Computed values

compound; symmetry; method; result
Cs8H3Br4Cl; R-3m; r2SCAN+rVV10; "basal-plane hole effective mass 14 mₑ; mh* along c 21 mₑ"
Dy3NiAlS7; P63; r2SCAN; "basal-plane hole effective mass 1.9 mₑ; mh* along c 3.7 mₑ"
NaGeS2; P2/m; r2SCAN; "effective mass of holes in the b direction 0.36 mₑ; hole effective mass along a 8.0 mₑ"
SnZnAsP; Cc; r2SCAN; "hole effective mass mh* at 14° from [001] 0.17 mₑ; effective mass of holes in the b direction 0.52 mₑ; effective hole mass along a direction tilted 14° from the normal to the b–c plane 0.98 mₑ"
CuO5Se; P212121; r2SCAN; "effective mass of holes in the b direction 4.7 mₑ; mh* along c 7.3 mₑ; hole effective mass along a 18 mₑ"
UNaBr5; C2/c; r2SCAN+U; effective hole mass along a direction tilted 11° from the normal to the b–c plane 41 mₑ
Ca2PbSnTe4; P4/mmm; r2SCAN+rVV10; "basal-plane hole effective mass 0.082 mₑ; mh* along c 0.15 mₑ"
TlHgBr3; P21/m; r2SCAN+rVV10; "hole effective mass along a direction 12° from [101] 0.86 mₑ; effective mass of holes in the b direction 0.94 mₑ; hole effective mass along a direction 13° from [10−1] 1.2 mₑ"